Q: What does r2SCAN give for w-indium nitride?
A: The unit cell volume (4 atoms) is 62.36 Å³.

Task: estimate the PBEsol result for Cr3SeTe2 in P-6m2.
Answer: unit cell volume 125.4 Å³, number of formula units Z 1 and volume per atom 20.89 Å³

Task: estimate the rSCAN result for NaLiRaSnSe4 in I-4.
Answer: unit cell volume (Z = 2) 471.7 Å³ and volume per atom 29.48 Å³

Q: What does PBE give for CdTe2Zn in P-4m2?
A: The unit cell volume is 132.0 Å³, the number of formula units Z is 1 and the volume per atom is 33.00 Å³.